Computed values

Heusler Cu2HfAl (Fm-3m, cubic) by r2SCAN meta-GGA -> mean formation energy of a set of vacancies 0.52 eV